DFT results

ordered Zr₀.₈Ti₀.₂Ru in P4/mmm, #123 by DFT-r2SCAN -> energy above hull 26 meV/atom, cohesive energy 6.61 eV/atom, states at Fermi level 0.26 per eV per atom, unenhanced Sommerfeld coefficient 1.22 mJ/(mol K²), density 9.11 g/cm³